Calculated properties

formula; space group; case; method; remark; result
orthorhombic TiMgN2; Pmc21, no. 26; -; HSE; -; calculated least direct gap 2.28 eV
MnCoSi2; P21; (001) surface; r²SCAN; -; work function 4.7 eV
Fe3Ge; Pm-3n; -; r²SCAN; -; "elastic constant (C11) 360 GPa; elastic constant (C12) 63.6 GPa; elastic constant (C44) 39.7 GPa"
cubic Sc4C3; I-43d, no. 220; -; r²SCAN; -; "energy above hull 0.0 meV/atom; cohesive energy 6.21 eV/atom; density 3.84 g/cm³"
Co3Si5; R-3m; -; r²SCAN; -; "shear modulus 106 GPa; Young's modulus 272 GPa"
monoclinic Au2SeS; Cm, no. 8; -; r2SCAN+rVV10 and r2SCAN; signs depend on the cell's orientation; "piezoelectric strain coefficient (d31) -5.5 pC/N; piezoelectric strain coefficient (d32) 1.6 pC/N; piezoelectric strain coefficient (d33) -1.6 pC/N; piezoelectric strain coefficient (d35) -11.1 pC/N"
rhombohedral ZrHTeI; R3m, no. 160; -; r2SCAN+rVV10; -; mean electron effective mass 0.71 electron masses
CuScTe2; P2/m; -; r2SCAN+rVV10; -; "wavelength (dip in reflectance) 550 nm; reflectance (dip in reflectance) 37 %"